Compound; Symmetry; Theory; Result
YPd3Pt2; R-3m; r2SCAN; states at Fermi level with spin-orbit coupling 0.57 per eV per atom
CrMnSb2; P-3m1; r2SCAN; net magnetic moment 1.8 μB/atom